formula & space group & case & theory & remark & result \\
\hline
Au6CaMg5 & #10 & - & r2SCAN meta-GGA & - & mean atomic volume 18.6 Å³/atom \\
BSe3Tl3 & #11 & Se vacancy defect, 4f site at (0.25, 0.58, 0.17) & r²SCAN+rVV10 with HSE06 band edges & further charges may be stable & (2+/0) thermodynamic transition level above the valence band edge 0.98 eV; (2+/0) thermodynamic transition level below the conduction band edge 0.26 eV \\
Ag4CuS2 & #166 & - & DFT-LDA & doubtful: it includes the strain energy of another functional's geometry & E_f -0.01 eV atom⁻¹ \\
Ta16AlGa & C2/m & at 5 GPa & MACE-MPA-0 (machine-learned potential) & - & mean atomic volume 17.5 Å³/atom \\
Al3Cu3Ni2Pd4 & #156 & - & DFT-LDA & - & density of states within about 0.4 eV of the Fermi energy 0.518 states/eV per atom \\
Al3NbZn2 & #123 & - & r2SCAN meta-GGA & - & density 5.325 g/cm3; mean NN distance 2.798 Å; a-axis lattice constant 2.800 Å; c-axis lattice parameter 12.12 Å; mean bond length between the Zn site and its 8 nearest neighbours 2.798 Å \\
thortveitite (O7Sc2Si2) & - & Sc vacancy defect & r²SCAN with HSE06 band edges & - & zero-phonon line for electron capture in charge state -2 3.65 eV; relaxation energy for electron capture in charge state -2 1.41 eV; avg. phonon energy (e⁻ capture at q = -2) 77 meV; lower bound on the HR factor for electron capture at charge -2 18.3; classical CC-diagram barrier to nonradiative electron trapping by a defect of charge -2 0.89 eV; peak emission energy Eem for electron capture at charge -2 (if radiative) 2.24 eV \\
Br2HgIIn2O2 & #2 & - & r²SCAN+rVV10 with the gap of HSE06, with independent particles & - & film k at 193 nm 0.82; thin-film refractive index (n) at λ = 193 nm 1.77 \\
Nd2O2S & #164 & - & Boltzmann equation in r²SCAN+rVV10 & - & fractional contribution of intermode tunnelling to κph at T = 300 K from the phonon Boltzmann equation in r2SCAN 0.48 %; max/min LTC anisotropy at 300 K (DFT-r2SCAN + BTE) 1.42; lattice contribution to the thermal conductivity along the least conducting axis at 300 K, calculated by solving the BTE with the r²SCAN functional 12.39 W/(m K); mean relative phonon linewidth at 300 K (BTE, r2SCAN) 1.05 %; average lattice thermal conductivity at 300 K (r2SCAN+rVV10) 15.88 W/(m K) \\
Ag2S6ScZr2 & #162 & - & r2SCAN meta-GGA & - & imaginary part of the dielectric constant due to interband transitions at 3 eV 7.6; imaginary part of the dielectric constant due to interband transitions at 5 eV 7.7 \\
Pd5V & #65 & - & DFT (PBEsol) & - & lowest zone-center optical phonon frequency (negative if imaginary) 123.7 cm⁻¹ \\
Ca5LiO9V3 & #12 & - & HSE06 hybrid DFT & - & density 3.92 g/cm3; energy above the lowest-energy combination of other phases 65 meV atom⁻¹ \\